Compound; Space group; Functional; Result
hcp scandium; -; PBE; "conventional cell volume 49.30 Å³; number of atoms in the cell 2; volume per atom 24.65 Å³"
orthorhombic Ni5Pt3; Cmmm; r²SCAN; "cell volume V (Z = 2) 200.8 Å³; volume per atom 12.55 Å³"
tetragonal InRh2Zn; P4/mmm; r²SCAN; "volume of the unit cell 59.72 Å³; number of atoms in the cell 4"
CuFe2Se4; Pban; r²SCAN+rVV10; "unit-cell volume 316.3 Å³; number of formula units Z 2"
tetragonal FeSc4; I4/m; PET-OMat-S (machine-learned potential); unit cell volume (10 atoms) 210.5 Å³
hexagonal HfN2Zr; P-6m2; PET-OMat-S (machine-learned potential); "unit-cell volume 47.74 Å³; number of formula units Z 1; volume per atom 11.94 Å³"
rhombohedral N2V3; R-3c; r²SCAN; "conventional cell volume (hexagonal axes) 291.5 Å³; number of atoms in the cell 30; volume per atom 9.715 Å³"
rhombohedral AlBi2O6Sc; R3; SevenNet-l3i5 (machine-learned potential); "conventional cell volume (hexagonal axes) 379.6 Å³; number of atoms in the cell 30"
AlB5P6; Amm2; GFN1-xTB (tight binding); volume of the conventional unit cell (Z = 2) 422.2 Å³
orthorhombic nitrosyl fluoride (NOF); P2_12_12_1; r²SCAN+rVV10; "conventional cell volume 160.6 Å³; number of atoms in the cell 12; volume per atom 13.38 Å³"
orthorhombic GaGeScZn; Pmmm; r²SCAN; unit-cell volume (4 atoms) 67.20 Å³
monoclinic Ba2Cu2HfS4Se; C2/m; PBEsol; "cell volume V 440.3 Å³; number of atoms in the cell 20"
rhombohedral BiNa3S4Zn; R3m; r²SCAN; "cell volume V (hexagonal axes) 593.2 Å³; number of atoms in the cell 27"
tetragonal CdS2Zn; P-4m2; PBE; "conventional cell volume 92.12 Å³; number of formula units Z 1; volume per atom 23.03 Å³"
monoclinic CaCu2H6Sr; C2/c; r²SCAN; "unit cell volume 482.8 Å³; number of formula units Z 4"
MgCo2B2; I4/mmm; LDA; "cell volume 93.12 Å³; number of formula units Z 2; volume per atom 9.312 Å³"